Simulation summary

At the r2SCAN with spin–orbit coupling level, K<sub>2</sub>TlI<sub>3</sub> [Immm, No. 71] shows a r²SCAN bandgap including SOC of 3.15 eV. At the r2SCAN with spin–orbit coupling level, SrLaCuSe3 [Pnma] shows a r²SCAN bandgap including SOC of 0.60 eV. At the r2SCAN with spin–orbit coupling level, Cu<sub>2</sub>MgGeSe<sub>4</sub> [I-42m, No. 121] shows a r²SCAN bandgap including SOC of 0.42 eV. At the r2SCAN with spin–orbit coupling level, C<sub>7</sub>H<sub>15</sub>NO<sub>3</sub> [P2<sub>1</sub>, No. 4] shows a r²SCAN bandgap including SOC of 5.54 eV. At the r2SCAN with spin–orbit coupling level, C<sub>13</sub>H<sub>10</sub>ClNO [P-1, No. 2] shows a r²SCAN bandgap including SOC of 3.27 eV. At the r2SCAN with spin–orbit coupling level, Al(NH<sub>3</sub>)<sub>2</sub>F<sub>3</sub> [C2/m, No. 12] shows a r²SCAN bandgap including SOC of 6.87 eV. According to r2SCAN with spin–orbit coupling, BaPdTeO<sub>6</sub> [P312, No. 149] has a r²SCAN bandgap including SOC of 1.96 eV. According to r2SCAN with spin–orbit coupling, C<sub>11</sub>H<sub>10</sub>Cl<sub>2</sub>N<sub>2</sub> [Cc, No. 9] has a r²SCAN bandgap including SOC of 3.06 eV. According to r2SCAN with spin–orbit coupling, Sn2Cl3F [C2/m] has a r²SCAN bandgap including SOC of 2.65 eV. According to r2SCAN with spin–orbit coupling, CsRbHgCl<sub>4</sub> [P2<sub>1</sub>/m, No. 11] has a r²SCAN bandgap including SOC of 3.24 eV. At the r2SCAN with spin–orbit coupling level, Ti<sub>3</sub>Sn<sub>2</sub>O<sub>10</sub> [Cmm2, No. 35] shows a r²SCAN bandgap including SOC of 2.20 eV. According to r2SCAN with spin–orbit coupling, K<sub>2</sub>CaCr<sub>2</sub>O<sub>8</sub>·2H<sub>2</sub>O [P-1, No. 2] has a r²SCAN bandgap including SOC of 3.32 eV. At the r2SCAN with spin–orbit coupling level, Pb2(CN2)Br2 [C2/m] shows a r²SCAN bandgap including SOC of 2.32 eV. According to r2SCAN with spin–orbit coupling, CoGeS [P2<sub>1</sub>/c, No. 14] has a r²SCAN bandgap including SOC of 0.21 eV. According to r2SCAN with spin–orbit coupling, C<sub>13</sub>H<sub>18</sub>O<sub>6</sub> [C2, No. 5] has a r²SCAN bandgap including SOC of 3.74 eV. According to r2SCAN with spin–orbit coupling, Rb(NH3)2I [C2/c] has a r²SCAN bandgap including SOC of 4.00 eV. At the r2SCAN with spin–orbit coupling level, Cs<sub>3</sub>NaBe<sub>2</sub>H<sub>8</sub> [P-3m1, No. 164] shows a r²SCAN bandgap including SOC of 4.73 eV. According to r2SCAN with spin–orbit coupling, K<sub>4</sub>ThSe<sub>4</sub> [C2/m, No. 12] has a r²SCAN bandgap including SOC of 2.24 eV. At the r2SCAN with spin–orbit coupling level, TaMnFeSi [F-43m] shows a r²SCAN bandgap including SOC of 0.49 eV. According to r2SCAN with spin–orbit coupling, C4H12N2O13Si6 [C2/c] has a r²SCAN bandgap including SOC of 5.69 eV. At the r2SCAN with spin–orbit coupling level, barium germanate [P-1, No. 2] shows a r²SCAN bandgap including SOC of 4.07 eV. According to r2SCAN with spin–orbit coupling, Bi2(SeO3)3 [P21/c] has a r²SCAN bandgap including SOC of 3.25 eV. At the r2SCAN with spin–orbit coupling level, KTeS<sub>3</sub> [P-1, No. 2] shows a r²SCAN bandgap including SOC of 1.48 eV. At the r2SCAN with spin–orbit coupling level, scheelite calcium tungsten oxide shows a r²SCAN bandgap including SOC of 4.56 eV. According to r2SCAN with spin–orbit coupling, Cs<sub>2</sub>GeBr<sub>5</sub>F [I4mm, No. 107] has a r²SCAN bandgap including SOC of 1.54 eV. At the r2SCAN with spin–orbit coupling level, CsLiHgBr4 [P21/m] shows a r²SCAN bandgap including SOC of 2.57 eV. At the r2SCAN with spin–orbit coupling level, KHgTlTe [F-43m] shows a r²SCAN bandgap including SOC of 0.94 eV. According to r2SCAN with spin–orbit coupling, SrTe<sub>2</sub>O<sub>6</sub> [P312, No. 149] has a r²SCAN bandgap including SOC of 2.53 eV. At the r2SCAN with spin–orbit coupling level, C<sub>12</sub>H<sub>11</sub>N<sub>3</sub>O<sub>4</sub> [P2<sub>1</sub>, No. 4] shows a r²SCAN bandgap including SOC of 1.92 eV. At the r2SCAN with spin–orbit coupling level, orthorhombic silver tantalate shows a r²SCAN bandgap including SOC of 2.08 eV. According to r2SCAN with spin–orbit coupling, AcMgPbI [R-3m, No. 166] has a r²SCAN bandgap including SOC of 0.50 eV. At the r2SCAN with spin–orbit coupling level, KNa2AgO2 [Pnnm] shows a r²SCAN bandgap including SOC of 2.16 eV.